Calculations on CdAg2GeS4 in I-4, #82 ((001) in-plane biaxial strain of +1.5%) with r2SCAN yield an energy relative to the unstrained cell of 1.448 meV/atom and a mean in-plane stress, positive in tension of 0.668 GPa.

With RPA@r2SCAN, we obtain for CdMgS2 in P3m1, #156 an energy of formation of -1.32 eV per atom.

With LDA, we obtain for Ba2OPo in P4/nmm, #129 a lowest optical phonon at the zone centre (negative if imaginary) of 30.91 cm⁻¹.

With r2SCAN with HSE06 band edges, we obtain for a carbon substitutional on phosphorus in ZnSrPF in P4/nmm, #129 (Δμ at the growth limit of lowest defect ΔH_f) (remark: further charges may be stable) a formation energy with Fermi level in mid gap of 2.62 eV.

Calculations on the silver self-interstitial in tetragonal GaAgS2 (Δμ at the growth limit of lowest defect ΔH_f) with r2SCAN with HSE06 band edges yield a formation energy with Fermi level at valence band top (charge +1) of 0.20 eV and a formation energy with Fermi level at valence band top (charge 0) of 2.41 eV.

With r2SCAN, we obtain for the (011) surface of Pr2MgIr2 in Immm a work function of 3.31 eV.

With r2SCAN+rVV10, we obtain for CuSb6O16S2(010) in P-1, #2 (top layer 2 O, then Sb) a tensile surface stress averaged over directions of 0.5 N/m.

With r2SCAN, we obtain for VBaN2 in Cmce, #64 a rms displacement at 298 K (Ba, a) of 0.097 Å, a rms displacement at 298 K (Ba, b) of 0.091 Å, a rms displacement at 298 K (Ba, c) of 0.086 Å, a rms displacement at 298 K (V, a) of 0.077 Å, a rms displacement at 298 K (V, b) of 0.076 Å and a rms displacement at 298 K (V, c) of 0.072 Å.